First-principles data

r2SCAN gives YSc₂AlO₆ (Cmc2₁) a volume of the unit cell (40 atoms) of 464.4 Å³.
r²SCAN+rVV10 predicts that InSb₂S₄Cl (C2/m) has a unit cell volume of 365.6 Å³, a number of formula units Z of 2 and a volume per atom of 22.85 Å³.
r2SCAN predicts that V₆RhPd (Pm3̄) has a unit cell volume (8 atoms) of 108.0 Å³.
r2SCAN gives ZnPbF6 (R-3) a unit cell volume (hexagonal axes) of 331.8 Å³ and a number of atoms in the cell of 24.
r2SCAN predicts that GdIr₃Sn₂ (P6mm) has a volume of the conventional unit cell of 120.1 Å³, a number of atoms in the cell of 6 and a volume per atom of 20.02 Å³.
r²SCAN+rVV10 gives SnTaS₂ (P6̄m2) a unit-cell volume of 82.80 Å³ and a number of atoms in the cell of 4.
LDA predicts that NiCu₂Al (F4̄3m) has a unit cell volume (Z = 4) of 179.6 Å³ and a volume per atom of 11.23 Å³.
r2SCAN predicts that Ba2Rh3Ga (R-3m) has a unit cell volume (hexagonal axes, 18 atoms) of 369.2 Å³.
HSE06 predicts that MgMnNi₄Au₂N₂ (I4/mmm) (remark: not the ground state; doubtful) has a conventional cell volume (Z = 2) of 241.7 Å³ and a volume per atom of 12.08 Å³.
r2SCAN predicts that MoAlP (I4mm) has a unit cell volume (Z = 2) of 83.10 Å³.
BLYP predicts that rock-salt ZrN has a volume of the conventional unit cell of 100.5 Å³ and a number of formula units Z of 4.
PBE gives Ga2InN3 (P3m1) a unit-cell volume of 80.05 Å³ and a number of formula units Z of 1.
r2SCAN predicts that AsF₃ (P6₃/mmc) has a cell volume V of 84.35 Å³ and a number of formula units Z of 2.
r²SCAN+rVV10 predicts that Ba₂CdTe₃ (Pnma) has a cell volume V of 897.1 Å³, a number of atoms in the cell of 24 and a volume per atom of 37.38 Å³.
PBEsol predicts that LaScSb (I4/mmm) has a unit cell volume of 331.7 Å³, a number of atoms in the cell of 12 and a volume per atom of 27.64 Å³.
PBEsol predicts that CdBeF₄ (Cmmm) has a cell volume (Z = 2) of 132.8 Å³.
PET-OMAD-S (machine-learned potential) predicts that Cd₃SnTe₄ (P4/mmm) has a cell volume V of 222.9 Å³, a number of atoms in the cell of 8 and a volume per atom of 27.86 Å³.
PET-MAD-S 1.6 (machine-learned potential) gives RePtS2Te2 (Imm2) a conventional cell volume (Z = 4) of 572.5 Å³.
MACE-MPA-0 (machine-learned potential) predicts that Heusler TiAlCo₂ (Fm3̄m) has a volume of the unit cell of 198.1 Å³ and a number of atoms in the cell of 16.
CHGNet 0.3.0 (machine-learned potential) gives wurtzite BP (P6₃mc) a cell volume (4 atoms) of 46.77 Å³.
r²SCAN+U gives Fe₈Ti₃O₁₈ (Cm) a volume of the conventional unit cell of 722.7 Å³ and a number of atoms in the cell of 58.
LDA predicts that CdMgMo2O8 (P2) has a volume of the unit cell (12 atoms) of 135.2 Å³.
PBEsol predicts that La2SnN (R-3m) has a unit-cell volume (hexagonal axes, 12 atoms) of 292.4 Å³.
r2SCAN gives CaBeAsH (P3m1) a unit cell volume of 58.49 Å³ and a number of atoms in the cell of 4.
Stillinger-Weber (force field) predicts that Cd₂HgTe₃ (Pmn2₁) has a unit cell volume (Z = 2) of 406.6 Å³ and a volume per atom of 33.89 Å³.
PET-OMAD-S (machine-learned potential) gives BaAlGe (P6̄m2) a unit cell volume (3 atoms) of 82.59 Å³ and a volume per atom of 27.53 Å³.
LDA predicts that HfZrO₄ (P4̄m2) has a cell volume (6 atoms) of 64.26 Å³.
HSE06+D3 gives ClF (P21/c) a volume of the conventional unit cell (Z = 4) of 171.5 Å³.
rSCAN predicts that CaYCu₄ (F4̄3m) has a volume of the conventional unit cell (24 atoms) of 406.6 Å³.
PBEsol gives Tl₂HgSiTe₄ (I4̄2m) a volume of the conventional unit cell (16 atoms) of 484.2 Å³.
LDA gives wurtzite BeTe (P6₃mc) a unit cell volume of 85.66 Å³ and a number of atoms in the cell of 4.
HSE06 predicts that Ba₂GeTe₄ (P2₁/m) has a unit-cell volume (14 atoms) of 542.6 Å³.